DFT results

| crystal | symmetry | functional | remark | result | expt. |
|---|---|---|---|---|---|
| C4H10N2O | P2_1/c | r²SCAN+rVV10 | - | E_hull 53 meV per atom; E_coh 4.27 eV per atom; calculated density 1.32 g cm⁻³ | - |
| Rb2GeBr5Cl | I4mm | r²SCAN+rVV10 | - | E_hull 4 meV per atom; E_coh 2.93 eV per atom; calculated density 4.11 g cm⁻³ | - |
| Li2RuH6 | Immm | r2SCAN meta-GGA | - | E_hull 62 meV per atom; E_coh 2.86 eV per atom; calculated density 3.18 g cm⁻³ | - |
| C16H20Fe4MoN4O20 | I-42m | r²SCAN+rVV10 | - | E_hull 147 meV per atom; E_coh 5.00 eV per atom; calculated density 2.32 g cm⁻³ | - |
| RhSbTe | Pca2_1 | r2SCAN meta-GGA | - | E_hull 0.0 meV per atom; E_coh 3.98 eV per atom; calculated density 8.72 g cm⁻³; DFT+SOC formation energy -0.551 eV per atom | RhSbTe (pyrite type): density 8.96 g/cm³ (298 K, X-ray density) |
| copper monofluoride | I4_1/amd | r2SCAN meta-GGA | - | E_hull 244 meV per atom; E_coh 3.52 eV per atom; calculated density 4.97 g cm⁻³ | - |
| Cs5RbF6 | C2/m | r2SCAN meta-GGA | - | E_hull 4 meV per atom; E_coh 3.64 eV per atom; calculated density 4.54 g cm⁻³ | - |
| WK2Br4F2 | C2/m | r²SCAN+U+rVV10 | - | E_hull 11 meV per atom; calculated density 4.32 g cm⁻³ | - |
| C16H18ClN3O2 | P-1 | r²SCAN+rVV10 | - | E_hull 164 meV per atom; E_coh 4.88 eV per atom; calculated density 1.43 g cm⁻³ | - |
| barium manganese arsenide | I4/mmm | r2SCAN meta-GGA | - | E_hull 0.0 meV per atom; E_coh 3.84 eV per atom; calculated density 5.64 g cm⁻³ | - |
| ordered Cs0.75Rb0.25Br | Cmmm | r²SCAN+rVV10 | - | E_hull 37 meV per atom; E_coh 3.14 eV per atom; calculated density 3.68 g cm⁻³ | - |
| SnSc3Rb3Se8 | R-3m | r²SCAN+rVV10 | - | E_hull 16 meV per atom; E_coh 4.26 eV per atom; calculated density 4.40 g cm⁻³; DFT+SOC formation energy -1.579 eV per atom | - |
| Pd2BiNaF8 | I422 | r2SCAN meta-GGA | - | E_hull 16 meV per atom; E_coh 3.62 eV per atom; calculated density 6.00 g cm⁻³; DFT+SOC formation energy -2.023 eV per atom | - |
| IrInBa2O6 | C2/m | r2SCAN meta-GGA | - | E_hull 16 meV per atom; E_coh 5.11 eV per atom; calculated density 7.78 g cm⁻³; DFT+SOC formation energy -2.059 eV per atom | - |
| BiAuS2 | P2/c | r²SCAN+rVV10 | - | E_hull 59 meV per atom; E_coh 3.38 eV per atom; calculated density 7.34 g cm⁻³; DFT+SOC formation energy -0.161 eV per atom | - |
| germanium(II) sulfide | P4/m | r²SCAN+rVV10 | - | E_hull 105 meV per atom; E_coh 3.76 eV per atom; calculated density 3.47 g cm⁻³ | GeS (Pnma): cohesive energy 715 kJ/mol (heats of formation); GeS (amorphous): density 3.31 g/cm³ (freshly precipitated powder) |
| Sc2BiRb3Se6 | C2/m | r²SCAN+rVV10 | - | E_hull 5 meV per atom; E_coh 4.02 eV per atom; calculated density 4.97 g cm⁻³; DFT+SOC formation energy -1.519 eV per atom | - |
| Ba11P10 | Immm | r²SCAN+rVV10 | - | E_hull 16 meV per atom; E_coh 4.10 eV per atom; calculated density 4.67 g cm⁻³ | - |
| P2Te2S9 | Cc | r²SCAN+rVV10 | - | E_hull 56 meV per atom; E_coh 3.12 eV per atom; calculated density 3.19 g cm⁻³; DFT+SOC formation energy -0.060 eV per atom | - |
| Sr5As3H | P6_3/mcm | r²SCAN+rVV10 | - | E_hull 0.0 meV per atom; E_coh 3.64 eV per atom; calculated density 4.52 g cm⁻³ | - |
| BiDyRb2Se4 | P2/m | r²SCAN+rVV10 | 4f levels left out | E_hull 0.0 meV per atom; calculated density 5.78 g cm⁻³ | - |
| V4O3F9 | P1 | r²SCAN+U | - | E_hull 1 meV per atom; calculated density 3.50 g cm⁻³ | - |
| HgK2GeSe4 | I-42m | r²SCAN+rVV10 | - | E_hull 0.0 meV per atom; E_coh 3.02 eV per atom; calculated density 5.12 g cm⁻³; DFT+SOC formation energy -0.839 eV per atom | - |
| MoNpCa2O6 | P2_1/c | r²SCAN+U | - | E_hull 25 meV per atom; calculated density 6.38 g cm⁻³; DFT+SOC formation energy -3.103 eV per atom | - |